DFT results

With PBEsol, we obtain for ZrNbCl6 in Fm-3m a volume of the unit cell of 930.7 Å³ and a number of formula units Z of 4. Calculations on ScVSi in No. 129 with PBEsol yield a cell volume of 96.78 Å³ and a number of formula units Z of 2. Calculations on In<sub>3</sub>GaN<sub>3</sub>As in No. 38 with PBE yield a cell volume (16 atoms) of 288.7 Å³. With PBE, we obtain for NaNbO3 in R3c a conventional cell volume (hexagonal axes) of 370.1 Å³, a number of formula units Z of 6 and a volume per atom of 12.34 Å³. Calculations on In1 Pd6 Sm1 in P4/mmm with r2SCAN yield a unit cell volume of 269.9 Å³ and a number of atoms in the cell of 16. With r2SCAN, we obtain for Al2Ti2O7 in C2/m a unit cell volume (Z = 4) of 462.9 Å³. With r2SCAN, we obtain for AuSiBi in No. 198 a unit cell volume of 270.0 Å³ and a number of formula units Z of 4. Calculations on HfTi<sub>2</sub>SiO<sub>8</sub> in No. 71 with PBEsol yield a volume of the unit cell of 246.9 Å³ and a number of formula units Z of 2. Calculations on Ta<sub>3</sub>Au in No. 123 with BEEF-vdW yield a unit cell volume (Z = 1) of 72.84 Å³. Calculations on Sn2Ta2O7 in Fd-3m with r2SCAN+D3 yield a volume of the unit cell (88 atoms) of 1192 Å³. Calculations on PdH in Fm-3m with PBE yield a unit cell volume (Z = 4) of 70.56 Å³. Calculations on Zn2GaAl4 in R-3m with r2SCAN yield a unit cell volume (hexagonal axes) of 329.7 Å³, a number of atoms in the cell of 21 and a volume per atom of 15.70 Å³. With optB88-vdW, we obtain for MoSnSSe<sub>3</sub> in No. 156 a cell volume of 139.9 Å³, a number of formula units Z of 1 and a volume per atom of 23.32 Å³. Calculations on K2PtSi2 in P-3m1 with PET-MAD-S 1.6 (machine-learned potential) yield a volume of the unit cell (Z = 1) of 188.5 Å³. With PBE, we obtain for In<sub>2</sub>Al<sub>5</sub> in No. 139 a volume of the unit cell (Z = 2) of 277.5 Å³. With PBEsol, we obtain for SnGePt2O8 in Immm a volume of the unit cell of 260.1 Å³ and a number of formula units Z of 2.